CuZn₂Al (space group Pmm2) by DFT-LDA → unit cell volume (4 atoms) 52.35 Å³
Ba₂Ge₂AsP₃ (space group C2) by MACE-MPA-0 (machine-learned potential) → unit cell volume 435.8 Å³, number of formula units Z 2, volume per atom 27.24 Å³